{"formula": "LuTiGe", "sg": "P4/nmm, no. 129", "xc": "MACE-MPA-0 (machine-learned potential)", "unit cell volume (Z = 2) [Å³]": 118.6, "volume per atom [Å³]": 19.77}
{"formula": "TiRh2Si", "sg": "I4/mmm", "xc": "MACE-MPA-0 (machine-learned potential)", "unit cell volume [Å³]": 111.0, "number of atoms in the cell": 8}
{"formula": "spinel ZnIn2O4", "sg": "Fd-3m, no. 227", "xc": "CHGNet 0.3.0 (machine-learned potential)", "unit cell volume (56 atoms) [Å³]": 738.6, "volume per atom [Å³]": 13.19}
{"formula": "RbW2I2Br5", "sg": "Fdd2, no. 43", "xc": "r2SCAN+U", "unit cell volume [Å³]": 2779, "number of atoms in the cell": 80, "volume per atom [Å³]": 34.74}
{"formula": "MnAu4CuGa2", "sg": "P4/mmm, no. 123", "xc": "PET-OMat-S (machine-learned potential)", "remark": "not the ground state", "unit cell volume [Å³]": 130.3, "number of atoms in the cell": 8}
{"formula": "Ni2Ag2In5Bi", "sg": "P3m1", "xc": "hybrid DFT (HSE06)", "unit cell volume (10 atoms) [Å³]": 211.3}
{"formula": "Rb2GeSeTe", "sg": "P2_1/m, no. 11", "xc": "DFT (r2SCAN)", "unit cell volume [Å³]": 405.9, "number of atoms in the cell": 10}
{"formula": "BaSrScSbO6", "sg": "R3, no. 146", "xc": "hybrid DFT (HSE06)", "unit cell volume (hexagonal axes) [Å³]": 404.3, "number of formula units Z": 3, "volume per atom [Å³]": 13.48}
{"formula": "PbHgSSe", "sg": "P3m1", "xc": "PET-MAD-S 1.6 (machine-learned potential)", "unit cell volume (4 atoms) [Å³]": 131.1}
{"formula": "VO2F", "sg": "Pnma, no. 62", "xc": "r2SCAN+rVV10", "unit cell volume [Å³]": 187.8, "number of formula units Z": 4}
{"formula": "AlB2-type VB2", "sg": "P6/mmm", "xc": "DFT (r2SCAN)", "unit cell volume (Z = 1) [Å³]": 23.34, "volume per atom [Å³]": 7.780}
{"formula": "SrCaIrPtSn4", "sg": "Amm2, no. 38", "xc": "BEEF-vdW", "unit cell volume [Å³]": 394.9, "number of formula units Z": 2}
{"formula": "NbIr3AlSi", "sg": "I4/mmm, no. 139", "xc": "MACE-MPA-0 (machine-learned potential)", "unit cell volume [Å³]": 340.2, "number of atoms in the cell": 24}
{"formula": "Na5TlO4", "sg": "Pnc2", "xc": "DFT (r2SCAN)", "unit cell volume (20 atoms) [Å³]": 293.6}
{"formula": "InSbSSe2", "sg": "P3m1, no. 156", "xc": "r2SCAN+D3(BJ)", "unit cell volume (Z = 1) [Å³]": 126.6}
{"formula": "Ag2HgGeS3Te", "sg": "Cm, no. 8", "xc": "hybrid DFT (HSE06)", "unit cell volume [Å³]": 404.9, "number of formula units Z": 2}